{"compound": "ordered In0.8Al0.2As", "space_group": "I-4, #82", "system": "In-site Ga (Ga(In)), substitution level 1/16", "method": "PET-OMat-S (machine-learned potential)", "substitution energy E_sub [eV]": -0.11}
{"compound": "Ba3In2O5Se", "space_group": "P4/mmm, #123", "system": "Se-site Bi (Bi(Se)), substitution level 1/4", "method": "SevenNet-l3i5 (machine-learned potential)", "substitution energy E_sub [eV]": 2.58}
{"compound": "Sc2NbPt9", "space_group": "P4/mmm", "system": "Ni substituting for Pt (site 2 of 4), 1 in 18", "method": "GGA-PBEsol", "substitution energy E_sub [eV]": 0.74}
{"compound": "wurtz-stannite Ag2CdGeS4", "system": "S-site Se (Se(S)) (site 2 of 3), substitution level 1/16", "method": "SevenNet-0 (machine-learned potential)", "substitution energy E_sub [eV]": 0.11}
{"compound": "MoSe2Te2V", "space_group": "P3m1, #156", "system": "vanadium-site Cr (Cr(V)), substitution level 1/4", "method": "r²SCAN", "remark": "doubtful: it includes the strain energy of another functional's geometry", "substitution energy E_sub [eV]": 0.91}
{"compound": "Mo3Te4", "space_group": "R-3", "system": "I substituting for Te (3-fold site), 1 in 16", "method": "DFT-LDA", "substitution energy E_sub [eV]": -0.66}
{"compound": "ordered MoVS2.5Te1.5", "space_group": "Cm, #8", "system": "Te-site Sb (Sb(Te)) (site 3 of 3), substitution level 1/6", "method": "PET-MAD-S 1.6 (machine-learned potential)", "remark": "doubtful: it includes the strain energy of another functional's geometry", "substitution energy E_sub [eV]": 0.61}
{"compound": "4Hb-Se2Ta", "space_group": "P63/mmc, #194", "system": "Se-site Cl (Cl(Se)) (site 1 of 2), substitution level 1/24", "method": "r²SCAN+D3(BJ)", "substitution energy E_sub [eV]": -0.67}
{"compound": "Cu2ZnGeTe4", "space_group": "I-4", "system": "Cl substituting for Te, 1 in 16", "method": "r²SCAN+SOC", "remark": "doubtful: it includes the strain energy of another functional's geometry", "substitution energy E_sub [eV]": -0.36}
{"compound": "B2 FeSi", "system": "Fe-site Ni (Ni(Fe)), substitution level 1/16", "method": "GGA-PBEsol", "substitution energy E_sub [eV]": 0.99}
{"compound": "Ni5InTe", "space_group": "P4/mmm", "system": "Se substituting for Te, 1 in 4", "method": "GGA-PBEsol", "substitution energy E_sub [eV]": -0.09}
{"compound": "Hf3Fe2Ni", "space_group": "P4/mmm", "system": "Pt substituting for Ni, 1 in 4", "method": "SevenNet-l3i5 (machine-learned potential)", "substitution energy E_sub [eV]": -0.98}
{"compound": "ISbZn", "space_group": "C2/c, #15", "system": "Zn-site Ag (Ag(Zn)), substitution level 1/10", "method": "r²SCAN+rVV10", "substitution energy E_sub [eV]": 0.84}
{"compound": "Heusler Co2GaMn", "system": "Co-site Bi (Bi(Co)), substitution level 1/16", "method": "SOGGA", "remark": "doubtful: it includes the strain energy of another functional's geometry", "substitution energy E_sub [eV]": 4.14}
{"compound": "NiO6Ta2", "space_group": "P42/mnm, #136", "system": "Ta-site vanadium, substitution level 1/8", "method": "GGA-PBEsol", "substitution energy E_sub [eV]": 2.18}
{"compound": "alpha-C3Mg2", "system": "C-site Zn (Zn(C)) (2-fold site), substitution level 1/24", "method": "HSE", "substitution energy E_sub [eV]": 5.26}